rhombohedral ordered Ge$_{0.1}$Sn$_{0.9}$ in #160 by HISS => conventional cell volume (hexagonal axes, 30 atoms) 996.7 Å³, volume per atom 33.22 Å³
AgAlGeS4 in C2 by DFT (PBEsol) => unit cell volume (42 atoms) 923.4 Å³
tetragonal iron silicide Fe$_{2}$Si$_{3}$ in #116 by PET-OMAD-S (machine-learned potential) => unit cell volume (20 atoms) 233.4 Å³
tetragonal MoNa$_{3}$O$_{4}$Cl in #129 by PBE+D3 => volume of the conventional unit cell (Z = 2) 296.5 Å³